Q: What does DFT-PBEsol give for ZrCuGa (space group Pnma)?
A: The volume of the unit cell is 191.8 Å³ and the number of atoms in the cell is 12.

Q: What does DFT-r2SCAN give for NaLiO (space group P4/nmm)?
A: The unit-cell volume (6 atoms) is 71.97 Å³.

Q: What does CHGNet 0.3.0 (machine-learned potential) give for MoVN2 (space group P-3m1)?
A: The volume of the conventional unit cell (Z = 1) is 37.58 Å³.

Task: estimate the DFT-r2SCAN result for HfYNO2 (space group I2_12_12_1).
Answer: volume of the conventional unit cell 259.5 Å³, number of formula units Z 4 and volume per atom 12.97 Å³

Task: estimate the r²SCAN+U result for Ba2CoRuO6 (space group Cm).
Answer: volume of the unit cell 799.8 Å³, number of formula units Z 6 and volume per atom 13.33 Å³

Q: What does DFT-r2SCAN give for CdMgSe2 (space group P-3m1)?
A: The volume of the unit cell is 263.4 Å³ and the number of atoms in the cell is 12.

Q: What does DFT-r2SCAN give for orthorhombic perovskite GaYO3?
A: The volume of the conventional unit cell (Z = 4) is 219.6 Å³ and the volume per atom is 10.98 Å³.

Task: estimate the PET-MAD-S 1.6 (machine-learned potential) result for Al5Ir (space group P4/mmm).
Answer: volume of the unit cell (6 atoms) 92.47 Å³

Q: What does GFN1-xTB (tight binding) give for AlGa3BP5 (space group R3m)?
A: The unit-cell volume (hexagonal axes, Z = 3) is 606.5 Å³.

Q: What does DFT-HSE06 give for IrCaNaH6 (space group P4/nmm)?
A: The unit-cell volume (Z = 2) is 191.6 Å³ and the volume per atom is 10.64 Å³.

Q: What does r²SCAN+rVV10 give for Pd4Si (space group Cmmm)?
A: The cell volume V (10 atoms) is 149.8 Å³.

Task: estimate the DFT-r2SCAN result for Al4Ni3Mn (space group R-3m).
Answer: unit cell volume (hexagonal axes, Z = 3) 295.9 Å³

Task: estimate the r²SCAN+rVV10 result for diboron trisulfide (space group P2_1/c).
Answer: cell volume V (40 atoms) 787.6 Å³ and volume per atom 19.69 Å³

Q: What does MACE-MPA-0 (machine-learned potential) give for PNS (space group I2_12_12_1)?
A: The conventional cell volume (12 atoms) is 214.7 Å³.

Task: estimate the DFT-r2SCAN result for Be5Ni5P (space group R3m).
Answer: cell volume (hexagonal axes) 300.3 Å³ and number of formula units Z 3

Task: estimate the r²SCAN+rVV10 result for In3S4 (space group Fd-3m).
Answer: unit-cell volume (56 atoms) 1331 Å³